First-principles data

formula & space group & system & functional & magnetic moment [μB/atom] \\
\hline
KP3I4 & P-1 & - & r2SCAN+rVV10 & 0.00 \\
orthorhombic CoY$_{20}$Si$_{11}$ & Amm2, #38 & - & DFT-r2SCAN & 0.00 \\
Eu3ReO6 & P21/c & - & DFT-r2SCAN & 2.20 \\
cubic GaMn$_{2}$Nb & Fm$\bar{3}$m, #225 & AFM, alternating (110) planes & DFT-HSE06 & 0.00 \\
monoclinic WBa$_{2}$KO$_{6}$ & P2$_{1}$/c, #14 & - & DFT-r2SCAN & 0.10 \\
orthorhombic RuTaAs & Pnma, #62 & - & DFT-r2SCAN & 0.00 \\
rhombohedral Rb$_{2}$KNaTc$_{2}$O$_{11}$P$_{2}$ & R3, #146 & - & DFT-HSE06 & 0.00 \\
monoclinic VScO$_{4}$ & P2$_{1}$/c, #14 & - & DFT-r2SCAN & 0.00 \\